* Ba2Ca3Si4 (C2/m): r2SCAN volume of the conventional unit cell 1067 Å³, number of atoms in the cell 36
* CaYIrZn (C2): PBEsol volume of the conventional unit cell (Z = 2) 177.6 Å³, volume per atom 22.20 Å³